DFT-r2SCAN predicts that paraelectric hexagonal YGaO$_{3}$ has a bulk modulus B$_{0}$ of 180 GPa. DFT-HSE06 gives ZrAg6Al [P4/mmm] a lowest q = 0 optical phonon frequency ν$_{opt}$ (minus sign if imaginary) of -44.77 cm^-1.